At the r2SCAN level, Sr2Pt3AlGe4 (P-4m2) shows a field gradient Vzz (Sr) of 2.60 ×10²¹ V/m², a field gradient's asymmetry (Sr) of 0.49, a quadrupole coupling size (Sr) of 19.2 MHz, a highest NQR line (Sr) of 3.13 MHz, a field gradient Vzz (Al) of -1.64 ×10²¹ V/m² and a field gradient's asymmetry (Al) of 0.00.

According to r2SCAN, F2 K1 N1 O1 (Pnma) has a field gradient Vzz (F) of 10.5 ×10²¹ V/m² and a field gradient's asymmetry (F) of 0.12.

At the r2SCAN level, Au4 Ga1 Mg1 (Cmmm) shows a field gradient Vzz (Mg) of -0.27 ×10²¹ V/m², a field gradient's asymmetry (Mg) of 0.56, a quadrupole coupling size (Mg) of 1.31 MHz, a highest NQR line (Mg) of 0.373 MHz, a field gradient Vzz (Ga) of 1.88 ×10²¹ V/m² and a field gradient's asymmetry (Ga) of 0.04.

At the r2SCAN level, Mg4 Pd2 Sn5 (P2/m) shows a field gradient Vzz (Pd) of 3.17 ×10²¹ V/m², a field gradient's asymmetry (Pd) of 0.80, a quadrupole coupling size (Pd) of 50.5 MHz and a highest NQR line (Pd) of 13.8 MHz.

At the r2SCAN level, delafossite CuRhO2 shows a field gradient Vzz (O) of 0.133 ×10²¹ V/m², a field gradient's asymmetry (O) of 0.00, a quadrupole coupling size (O) of 0.082 MHz and a highest NQR line (O) of 0.025 MHz.

According to r2SCAN, Y3RhZn8 (R3m) has a field gradient Vzz (Rh) of 2.02 ×10²¹ V/m² and a field gradient's asymmetry (Rh) of 0.00.

According to r2SCAN+rVV10, As1 Ca1 Cl6 K1 (P312) has a field gradient Vzz (Cl) of 12.8 ×10²¹ V/m², a field gradient's asymmetry (Cl) of 0.32, a quadrupole coupling size (Cl) of 25.2 MHz and a highest NQR line (Cl) of 12.8 MHz.

According to r2SCAN, Al1 Co1 Si1 (P21/m) has a field gradient Vzz (Co) of -3.38 ×10²¹ V/m², a field gradient's asymmetry (Co) of 0.66, a quadrupole coupling size (Co) of 34.4 MHz, a highest NQR line (Co) of 7.03 MHz, a field gradient Vzz (Al) of 3.07 ×10²¹ V/m² and a field gradient's asymmetry (Al) of 0.91.

At the r2SCAN+rVV10 level, Ag1 Br8 Ce1 H2 (P-1) shows a field gradient Vzz (Ag) of -9.00 ×10²¹ V/m², a field gradient's asymmetry (Ag) of 0.17, a field gradient Vzz (H) of 1.65 ×10²¹ V/m², a field gradient's asymmetry (H) of 0.03, a quadrupole coupling size (H) of 0.114 MHz and a highest NQR line (H) of 0.086 MHz.

At the r2SCAN level, F7 K1 Pd1 Zr1 (Pnna) shows a field gradient Vzz (K) of 1.76 ×10²¹ V/m², a field gradient's asymmetry (K) of 0.04, a quadrupole coupling size (K) of 2.56 MHz, a highest NQR line (K) of 1.28 MHz, a field gradient Vzz (Zr) of 4.38 ×10²¹ V/m² and a field gradient's asymmetry (Zr) of 0.93.

At the r2SCAN level, La1 Pd4 Te2 (P42/mnm) shows a field gradient Vzz (La) of 5.79 ×10²¹ V/m², a field gradient's asymmetry (La) of 0.53, a quadrupole coupling size (La) of 28.8 MHz, a highest NQR line (La) of 6.00 MHz, a field gradient Vzz (Pd) of -2.31 ×10²¹ V/m² and a field gradient's asymmetry (Pd) of 0.79.

At the r2SCAN+rVV10 level, Hf2TiSe6 (C2/m) shows a field gradient Vzz (Hf) of -6.12 ×10²¹ V/m², a field gradient's asymmetry (Hf) of 0.12, a quadrupole coupling size (Hf) of 499 MHz, a highest NQR line (Hf) of 107 MHz, a field gradient Vzz (Ti) of -1.71 ×10²¹ V/m² and a field gradient's asymmetry (Ti) of 0.09.